First-principles data

HSE06 gives hexagonal InMo₃S₃ (#176) a calculated band gap with spin-orbit coupling of 0.00 eV.

r2SCAN+rVV10 predicts that tetragonal BiUTe (#129) has a calculated band gap with spin-orbit coupling of 0.00 eV.

HSE06 gives rhombohedral K₄CoIr₃S₈ (#166) a calculated band gap with spin-orbit coupling of 1.88 eV.

r²SCAN predicts that tetragonal HfTiPd (#107) has a calculated band gap with spin-orbit coupling of 0.00 eV.

HSE06 gives a chemically disordered alloy of Zn₀.₁₁₁Mg₀.₈₈₉Te (#216) a calculated band gap with spin-orbit coupling of 2.89 eV and a calculated gap bowing of 0.67 eV.

r2SCAN+rVV10 predicts that orthorhombic La₅PtTe₂ (#55) has a calculated band gap with spin-orbit coupling of 0.00 eV.

r²SCAN gives tetragonal Y₃PtAu₂ (#123) a calculated band gap with spin-orbit coupling of 0.00 eV.

HSE06 gives YbCN2 (R-3m) a calculated band gap with spin-orbit coupling of 1.33 eV.

r²SCAN gives tetragonal Nb₃WMo₄ (#123) a calculated band gap with spin-orbit coupling of 0.00 eV.

r²SCAN predicts that orthorhombic FeRhPt₂ (#65) has a calculated band gap with spin-orbit coupling of 0.00 eV.

r²SCAN predicts that cubic HfAg₂Zn (#225) has a calculated band gap with spin-orbit coupling of 0.00 eV.

HSE06 predicts that a chemically disordered alloy of SiSe₀.₅S₁.₅ (#72) has a calculated band gap with spin-orbit coupling of 3.43 eV, a calculated least direct gap of 3.75 eV and a calculated gap bowing of 0.72 eV.